crystal; space group; system; measured; method; remark; result
hexagonal WMo₃Se₈; P-6m2; CB electrons; -; r2SCAN + spin-orbit coupling; The undoped crystal's own electrons and holes change the coefficient by 10 μV/K or more up to 10¹⁸ per cm³ at 900 K, and the second set's often at heavier doping and lower temperature too. Those values hang on the gap, and on giving electrons and holes the same relaxation time. r2SCAN usually makes a gap too narrow; "thermopower at 300 K for a doping level of 1e+18 cm⁻³ -574 uV/K; thermopower at 300 K for a doping level of 1e+19 cm⁻³ -377 uV/K; thermopower at 300 K for a doping level of 1e+20 cm⁻³ -192 uV/K; thermopower at 300 K for a doping level of 1e+21 cm⁻³ -80 uV/K"
K2AcNb2O7; I4/mmm; -; -; r²SCAN; -; "nearest-neighbour Nb–O distance 1.84 angstrom; nearest-neighbour K–O distance 2.72 angstrom; nearest-neighbour Ac–O distance 2.75 angstrom"
triclinic MgMnB₂O₅; P-1; -; -; r2SCAN+U; -; "root-mean-square displacement of Mg along one axis at 298 K 0.075 angstrom; root-mean-square displacement of Mn along one axis at 298 K 0.082 angstrom; root-mean-square displacement of B along one axis at 298 K 0.074 angstrom; root-mean-square displacement of O along one axis at 298 K 0.087 angstrom"
tetragonal Ca₃Rh₂Au; P4/mmm; -; -; r²SCAN; -; "Rh 4d PDOS at E_F (states/eV/Rh atom) 0.45; Au 5d PDOS at E_F (states/eV/Au atom) 0.037; Ca 3d PDOS at E_F (states/eV/Ca atom) 0.19"
alpha-Zn3P2; P42/nmc; -; density = 4.485 g/cm³ (300 K, pycnometry); r²SCAN; -; "density 4.69 g/cm^3; E_compound − E_competing phases -72 meV atom⁻¹; cohesion energy 2.51 eV/atom"
monoclinic LiGa₄VO₈; C2/m; -; -; r2SCAN+U shifted to the HSE06 gap; -; "refractive index extrapolated to infinite wavelength 1.92; optical dielectric constant 3.67; n(589 nm) 1.95; birefringence Δn at long wavelengths 0.078; birefringence value (Δn) at λ = 589 nm 0.087; ν_d 37"
orthorhombic IOF₃; P2₁2₁2₁; -; -; r2SCAN+rVV10; -; average electron effective mass 1.10 m_e
orthorhombic K₂Pa₂S₅; Cmce; -; -; r2SCAN+rVV10; -; "energy above the convex hull 0.0 meV atom⁻¹; cohesion energy 5.29 eV/atom; density 5.27 g/cm^3; ΔE_f with SOC -1.856 eV/atom"